Calculated properties

Within r²SCAN, La2Zr3Si4 (P2_1/c) is found to have a saturation magnetization of 0.033 T and a Fermi-level spin polarization of -14 %.
Within r²SCAN+rVV10, Cs2Mg(SCN)4·2H2O (C2/c) is found to have a mean on-site force constant Φii of Cs of 32 N/m, a mean on-site force constant Φii of Mg of 156 N/m, a mean on-site force constant Φii of C of 761 N/m, a mean on-site force constant Φii of O of 588 N/m, a mean on-site force constant Φii of N of 609 N/m and a mean on-site force constant Φii of H of 278 N/m.
Mg4Pd2CuAg (R-3m) was studied in r²SCAN, where its imaginary part of the dielectric constant due to interband transitions at 3 eV equals 6.2 and its imaginary part of the dielectric constant due to interband transitions at 5 eV equals 3.6.
Within r²SCAN, Ta2Nb3W2 (C2/m) is found to have a tantalum electric field gradient (Vzz) of 2.52 ×10²¹ V/m², an EFG asymmetry (Ta) of 0.74, an unsigned quadrupole coupling constant (QCC) of Ta of 193 MHz, a maximum tantalum nuclear quadrupole resonance (NQR) frequency of 39.0 MHz, a tungsten electric field gradient (Vzz) of -5.42 ×10²¹ V/m² and an EFG asymmetry (W) of 0.38.
A substitutional hafnium impurity at the aluminum site (Hf_Al) in scandium aluminate perovskite (Pnma) (1-in-8 replacement) was studied in HSE, where its ΔE_sub equals 2.3 eV.
The (10-10) surface of Cs2KI3 (P-3m1) (13.6 Å film) was studied in HSE, where its theoretical band-gap energy equals 3.9 eV.
Mg3Ga4Al2 (C2/m) was studied in r²SCAN, where its real part of the dielectric function at 633 nm equals 11 and its imaginary permittivity ε″ at 633 nm equals 37.
CuSc6S8 (Fm-3m) was studied in r²SCAN+rVV10, where its formation enthalpy equals -2.0 eV/atom.
Within r²SCAN+rVV10, SrCa2Te3 (P-3m1) is found to have a C11 of 71.9 GPa, a C12 of 20.3 GPa, a C13 of 27.2 GPa, a C33 of 65.7 GPa, a C44 of 33.2 GPa and a C14 of 9.8 GPa.
Within GGA-PBEsol, a (11-20)-oriented surface of sodium peroxide (P6_3/mmc) (film thickness 9.2 Å) is found to have a surface IP of 3.1 eV.
C49-TiSi2(131)/Si(111) interface with interstitial Cl (1.3 x 10^14 cm^-2) was studied in HSE (remark: another sort of site lies lower; a lone dopant may differ; an idealized interface; the same calculation in r2SCAN failed its lab check), where its interfacial segregation energy (Si bulk reference) equals -2.36 eV, its E_seg (bulk C49-TiSi2 → interface) equals -5.67 eV, its impurity energy difference between bulk C49-TiSi2 and bulk Si, E(C49-TiSi2) − E(Si) equals 3.31 eV and its electron barrier change due to interface doping, ΦBn(doped) − ΦBn(clean) equals -0.47 eV.
Within r²SCAN with HSE06's shift, amorphous Al60Hf26Ti14 oxide (remark: a learned potential made the glass) is found to have a theoretical Tauc band gap of 4.464 eV and an index of refraction at 633 nm of 1.915.
Within r²SCAN+rVV10, a (110)-oriented surface of tin telluride (Pm-3m) (SnTe-terminated, with SnTe beneath) is found to have a vacuum work function of 4.5 eV. When SnTe (cubic, Fm-3m) is measured, the work function is 5.4 eV (298 K).
ordered Hg0.8Cd0.2F2 (I4/m) was studied in r²SCAN shifted to the HSE06 gap+SOC, where its threshold energy for direct absorption of 1 per micrometer equals 3.77 eV, its theoretical absorption onset relative to the band gap equals 0.92 eV, its threshold energy for direct absorption of 10 per micrometer equals 4.80 eV, its 589 nm absorption coefficient due to k-conserving transitions equals 0.00 per μm and its ideal PCE at 0.5 μm absorber thickness (direct transitions only) equals 1.2 %.
InBN2 (P-4m2) was studied in mBEEF, where its cell volume per atom equals 10 Å³/atom.
A (001)-oriented surface of Ba2Sb (I4/mmm) (Ba-terminated, with Sb beneath) was studied in r²SCAN+rVV10, where its vertical relaxation of surface barium (negative towards the centre of the slab) equals -0.06 Å.
Sc3Pt3Al2 (P6_3/mcm) was studied in r²SCAN, where its optical reflectivity R at 450 nm equals 45 %, its optical reflectivity R at 550 nm equals 49 %, its optical reflectivity R at 633 nm equals 53 % and its optical reflectivity R at 650 nm equals 54 %.
Within r²SCAN, rock salt lanthanum antimonide is found to have a modulus of rigidity (G) of 33 GPa and a Young's modulus of 83 GPa.
rutile-type iridium oxide (at T = 300 K) was studied in r²SCAN, where its median speed of the phonons responsible for heat conduction along the hardest heat-flow direction equals 2.6 km/s and its median phonon scattering time for heat-carrying modes in the direction of poorest heat conduction equals 55 ps.
LiBaPuS3 (P2_1/m) was studied in r²SCAN+rVV10, where its E above hull equals 12 meV/atom, its atomization energy per atom equals 4.89 eV/atom, its ρ equals 5.27 g/cm^3 and its formation enthalpy with spin-orbit coupling equals -2.076 eV/atom.
Within r²SCAN, YThAl6 (P-6m2) is found to have an average Y Bader charge of 1.49 e, an average Th Bader charge of 1.17 e and an average Al Bader charge of -0.44 e.
Within r²SCAN, VAlB4 (Immm) is found to have a modulus of rigidity (G) of 189 GPa, a Young's modulus of 441 GPa, a Poisson ratio (ν) of 0.17, a ρ of 4.12 g/cm^3, a bulk modulus −V(∂P/∂V) of 212 GPa and an elastic anisotropy index Aᵁ of 0.48.
Ba5LaSi6 (Pnma) was studied in r²SCAN, where its lanthanum electric field gradient (Vzz) equals -8.99 ×10²¹ V/m², its EFG asymmetry (La) equals 0.10, its unsigned quadrupole coupling constant (QCC) of La equals 44.8 MHz and its maximum lanthanum nuclear quadrupole resonance (NQR) frequency equals 9.59 MHz.
Ti3W(PO4)6 (R3) (at T = 300 K) was studied in r²SCAN, where its volumetric specific heat at constant volume equals 1.96 MJ/(m³ K).
Within r²SCAN, Sr2N2Cl (C2/c) (biaxially strained by -2% in the (001) plane) is found to have a first-shell N bond distance (max.) of 1.312 Å and a strain component in the direction normal to (001) of 1.276 %.
Within rev-vdW-DF2, La4SnS3 (I4/mmm) is found to have a near-Fermi-level density of states (DOS, window half-width ≈ 0.4 eV) of 0.400 states/eV per atom.
Within r²SCAN, NiSnP (P21/c) is found to have a Fermi-level DOS including spin-orbit effects of 0.15 per eV per atom.
Within r²SCAN+rVV10, NaTl4Cl5 (C2/m) is found to have a sodium electric field gradient (Vzz) of 0.32 ×10²¹ V/m², an EFG asymmetry (Na) of 0.42, an unsigned quadrupole coupling constant (QCC) of Na of 0.795 MHz and a maximum sodium nuclear quadrupole resonance (NQR) frequency of 0.409 MHz.
Ca2MgFe(CO3)4 (P-1) was studied in HSE, where its magnitude of the largest Fe magnetic moment within atomic spheres equals 3.51 μ_B.
Within PET-OMat-S (machine-learned potential), Cu13Co2 (C2/m) is found to have a cell volume per atom of 12 Å³/atom.
orthorhombic Rh2O3 (001)/rock-salt KI (110) was studied in r²SCAN+rVV10 with HSE06 band edges, where its band offset VBM(film) − VBM(substrate) equals 1.12 eV and its band offset CBM(film) − CBM(substrate) equals -1.03 eV.
A neutral vacant tellurium site (Va_Te) (site 1 of 4) in a sheet of rhenium ditelluride (simulation box of 36 atoms) was studied in r²SCAN (remark: doubtful), where its electron affinity equals 4.0 eV.